DFT results

r2SCAN run on FeNi2 (I41/amd) finished: formation energy per atom = -0.1 eV/atom
PBE0 run on TlSe-type thallium indium telluride finished: formation energy per atom = -0.5 eV/atom
r2SCAN run on GaRhF6 (R-3) finished: formation energy per atom = -2.3 eV/atom
r2SCAN run on β-tin(II) diphosphate (P1̄) finished: formation energy per atom = -2.1 eV/atom
r2SCAN run on cubic Al₃MgCu₁₂S₁₆ (I4̄3m) finished: formation energy per atom = -0.6 eV/atom
r2SCAN+rVV10 run on tetragonal AgTlK₂Cl₅ (P4/mmm) finished: formation energy per atom = -1.5 eV/atom
r2SCAN run on orthorhombic BeCsF₃ (Pnma) finished: formation energy per atom = -3.4 eV/atom
LAK run on HfTa2SiC4 (P3m1) finished: formation energy per atom = -0.1 eV/atom